Calculated properties

Sr<sub>3</sub>Se<sub>2</sub>S (P-3m1), positive charge carriers (holes) by r²SCAN + spin-orbit coupling → highest power factor over relaxation time (300 K) 6.0 ×10¹⁰ W/(m K² s), highest power factor over relaxation time (600 K) 14 ×10¹⁰ W/(m K² s), highest power factor over relaxation time (900 K) 24 ×10¹⁰ W/(m K² s)
InPa<sub>2</sub>Sb<sub>3</sub> (P-4m2) by r²SCAN+rVV10 → field gradient Vzz (In) -19.2 ×10²¹ V/m², field gradient's asymmetry (In) 0.00, quadrupole coupling size (In) 358 MHz, highest NQR line (In) 59.7 MHz
Cd<sub>2</sub>Pr (P6/mmm) by r²SCAN → field gradient Vzz (Cd) 12.1 ×10²¹ V/m², field gradient's asymmetry (Cd) 0.00
SrAu2Zn5 (Immm) by r²SCAN → plasma frequency 5.97 eV, rms Fermi velocity 8.19 ×10⁵ m/s, resistivity times mean free path 11.9 ×10⁻¹⁶ Ω m², lowest plasma frequency 5.35 eV, highest plasma frequency 6.35 eV, resistivity times mean free path along best axis 10.4 ×10⁻¹⁶ Ω m²
Pt<sub>4</sub>PdRh (Fddd) by r²SCAN → nearest neighbours (Pd–Pt) 2.76 Å, nearest neighbours (Pt–Pt) 2.76 Å, nearest neighbours (Rh–Pt) 2.76 Å
GaAgAu<sub>2</sub> (R-3m) by MACE-MPA-0 (machine-learned potential) → lowest optical phonon at the zone centre (negative if imaginary) 39.64 cm⁻¹
film of Cr (110) on As<sub>2</sub>O<sub>5</sub> (100) by r²SCAN+rVV10 with HSE06 band edges (remark: this method failed a lab check: a barrier's change between two metals on one substrate) → electron barrier 0.08 eV, hole barrier 3.71 eV
Al<sub>5</sub>Mn<sub>6</sub>V (Immm) by r²SCAN → nearest neighbours (Mn–Al) 2.60 Å, nearest neighbours (V–Mn) 2.62 Å
Sn<sub>2</sub>CaSrO<sub>6</sub> (Pmn2<sub>1</sub>), for T = 600 K by r²SCAN → median free path (heat carriers) 16 nm, median speed (heat carriers) 3.4 km/s, median lifetime (heat carriers) 4.3 ps
RhAgRb<sub>2</sub>H<sub>6</sub> (P-3m1) by PET-MAD-S 1.6 (machine-learned potential) (remark: without LO-TO splitting) → top optical phonon 1917 cm-1
Co<sub>5</sub>Fe<sub>4</sub> (I4/mmm) by PBEsol → net moment 2.11 μB/atom
Ba<sub>2</sub>Si<sub>5</sub>N<sub>8</sub> (Pmn2<sub>1</sub>), K at the Ba position, Wyck. 2a, frac. coords. 0 0.14 0.37 by r²SCAN with HSE06 band edges (remark: further charges may be stable) → emission width at 300 K (electron capture at charge 0) 0.63 eV
aluminum orthovanadate (P-1), for T = 600 K by r²SCAN → median free path (heat carriers) 28 nm, median speed (heat carriers) 3.9 km/s, median lifetime (heat carriers) 5.9 ps
LiAuCa (Imm2), under 6 GPa by PET-OMat-S (machine-learned potential) → lowest optical phonon at the zone centre (negative if imaginary) 60.25 cm⁻¹
ZnPt<sub>2</sub> (Pnma) by r²SCAN → plasma frequency 3.84 eV, rms Fermi velocity 4.14 ×10⁵ m/s, resistivity times mean free path 15.9 ×10⁻¹⁶ Ω m², lowest plasma frequency 3.37 eV, highest plasma frequency 4.08 eV, resistivity times mean free path along best axis 13.7 ×10⁻¹⁶ Ω m²
ordered Hf<sub>0.25</sub>Zr<sub>0.75</sub>N (Pm-3m), (210)-oriented surface, Zr<sub>2</sub>N<sub>2</sub>-terminated, with HfZrN<sub>2</sub> beneath by r²SCAN → work function 2.44 eV
AgSrBaGe<sub>3</sub> (Fmmm) by r²SCAN → mean interband ε2 from 800 to 2500 nm 16
ZnNi<sub>4</sub>Sb (C2/m) by r²SCAN → bulk modulus 176 GPa
MnSrAsO<sub>6</sub> (P312) by r²SCAN+U → quadrupole coupling size (Mn) 11.8 MHz, highest NQR line (Mn) 3.53 MHz, field gradient Vzz (As) 0.52 ×10²¹ V/m², field gradient's asymmetry (As) 0.00, quadrupole coupling size (As) 3.91 MHz, highest NQR line (As) 1.96 MHz
ZnBa<sub>2</sub>Sb<sub>2</sub> (Ibam), Sb vacancy, under the most favorable growth conditions for the defect by r²SCAN+rVV10 with HSE06 band edges (remark: further charges may be stable) → formation energy with Fermi level at valence band top (charge +1) 1.10 eV, formation energy with Fermi level at valence band top (charge 0) 1.87 eV
OsCuCl<sub>6</sub> (C2/m), for T = 300 K by r²SCAN+rVV10 → median speed (heat carriers along the best direction) 3.1 km/s, median lifetime (heat carriers along the best direction) 7.7 ps
O3-ScNaO<sub>2</sub>, for T = 300 K by r²SCAN → frequency below which heat is carried (50%) 137 cm-1, frequency below which heat is carried (90%) 314 cm-1
Ti6Sc2N (P-3m1) by HSE06 → calculated band gap 0.00 eV
Ce3Si2S8Cl (C2/c) by r²SCAN → nearest neighbours (Si–S) 2.11 Å, nearest neighbours (Ce–S) 2.89 Å, nearest neighbours (Ce–Cl) 2.92 Å